Computed values

DFT (r2SCAN) predicts that CaYPt2In4 [Amm2] has an enthalpy of formation of -0.8 eV per atom.

r2SCAN+U gives FeNiO8P2 [R3, #146] an elastic tensor component C11 of 170 GPa, an elastic tensor component C12 of 64.9 GPa, an elastic tensor component C13 of 68.8 GPa, an elastic tensor component C33 of 187 GPa, an elastic tensor component C44 of 40.2 GPa and an elastic tensor component C14 of 0.8 GPa.

DFT (r2SCAN) predicts that B4Ru3Sc [Cmcm, #63] has a mean Bader charge on scandium atoms of 1.64 e, a mean Bader charge on ruthenium atoms of -0.24 e and a mean Bader charge on boron atoms of -0.23 e.

DFT (r2SCAN) gives Bi2FePtZr2 [I-42d, #122] a band center of the strongest IR absorption of 233 cm⁻¹, an intensity of the strongest IR band of 1527 km/mol, a total infrared absorption intensity of 3339 km/mol and a highest infrared-active longitudinal optical mode frequency of 268 cm⁻¹.